DFT results

[HSE12] Co2Pt3NiCuAu in P-1: density of states within about 0.4 eV of the Fermi level = 0.256 states/eV per atom, spin polarisation near the Fermi level = -13.69 %, largest spin moment on one atom = 2.333 μB
[r2SCAN meta-GGA] CsCl-type ruthenium aluminide, Ba in dilute solid solution (remark: it replaces Al): heat of solution at saturation = 4.69 eV, change of volume = 12.8 Å³ per solute atom, strongest binding with a neighbouring vacancy = 1.21 eV
[r2SCAN shifted to the HSE06 gap] Ba2Si2O5(OH)2·H2O in Fdd2: refractive index at long wavelengths = 1.61, electronic permittivity = 2.59, refractive index at 589 nm = 1.62, birefringence at long wavelengths = 0.006, birefringence at 589 nm = 0.006, Abbe number = 68
[HSE06 hybrid DFT] Cs3AuGe4 in Pmmn: theoretical band gap = 1.34 eV
[r2SCAN+rVV10] monoclinic tantalum oxide dichloride in #12: formation energy = -2.16 eV/atom; vs experimental value: TaOCl2 (phase not stated): formation enthalpy -188 kcal/mol, or -2.04 eV/atom
[PBEsol+U] double perovskite IrMgGd₂O₆: highest polar longitudinal frequency = 651 cm-1
[r2SCAN+rVV10] InGe3Te in P3m1: volume = 27.7 Å³/atom
[r2SCAN+rVV10] hafnium silicate (100) (I4₁/amd) on NbRuSb (110) (F-43m): work of separation = 1.77 J/m², shortest distance across = 2.04 Å, interface dipole = 0.0478 eV